First-principles data

| crystal | symmetry | case | method | result |
|---|---|---|---|---|
| GaAlS2Se | Cmc21 | +1.6% biaxial strain in the (010) plane, other dimensions held | mTASK | harmonic average of the effective mass of holes over crystal directions 1.001 mₑ |
| Sn2CrF6 | P-1 | - | hybrid DFT (HSE06) | calculated minimum direct band gap 3.17 eV; calculated Eg (with SOC) 3.11 eV |
| Al2WV6 | P-31m | - | DFT (r2SCAN) | D(EF) 1.07 per eV per atom |
| WLaBO6 | P21 | free carriers (electrons) | HSE06 with spin–orbit coupling | thermoelectric power (TEP) at 900 K with doping of 1e+18 per cubic centimetre -785 μV/K; thermoelectric power (TEP) at 900 K with doping of 1e+19 per cubic centimetre -587 μV/K; thermoelectric power (TEP) at 900 K with doping of 1e+20 per cubic centimetre -389 μV/K; thermoelectric power (TEP) at 900 K with doping of 1e+21 per cubic centimetre -193 μV/K |